Computed values

Ag5Ba2LaTe6 (C2/m, No. 12)
functional: PBEsol
unit cell volume: 827.9 Å³
number of formula units Z: 2

Cu2SeSiTe2 (Cmc21, No. 36)
functional: r²SCAN
unit cell volume (Z = 4): 578.9 Å³

C4H7BrINSe2 (Cc, No. 9)
functional: HSE06
cell volume (Z = 4): 1108 Å³
volume per atom: 17.32 Å³

fluorite magnesium fluoride
functional: PBE
cell volume V (Z = 4): 123.8 Å³

CuAlSiSe4 (I-4)
functional: PET-OMAD-S (machine-learned potential)
conventional cell volume: 307.6 Å³
number of formula units Z: 2

Al4Ni (R-3m, No. 166)
functional: HSE06
cell volume (hexagonal axes): 220.7 Å³
number of atoms in the cell: 15

O5Pd2S (P222, No. 16)
functional: r²SCAN+rVV10
volume of the unit cell: 390.7 Å³
number of formula units Z: 4

BN (boron nitride) (P63/mmc, No. 194)
functional: r²SCAN
unit-cell volume: 37.32 Å³
number of formula units Z: 2
volume per atom: 9.330 Å³

In3AlSb4 (Pc)
functional: PBEsol
conventional cell volume: 530.8 Å³
number of formula units Z: 2
volume per atom: 33.17 Å³

Br5Sn2Tl (I4/mcm, No. 140)
functional: r²SCAN+rVV10
volume of the conventional unit cell: 979.5 Å³
number of formula units Z: 4

PdSc (Pm-3m, No. 221)
functional: vdW-DF3-opt2
volume of the conventional unit cell: 35.32 Å³
number of formula units Z: 1

ordered MnS0.8Se0.2 (Cm, No. 8)
functional: MACE-MPA-0 (machine-learned potential)
cell volume V (20 atoms): 470.6 Å³
volume per atom: 23.53 Å³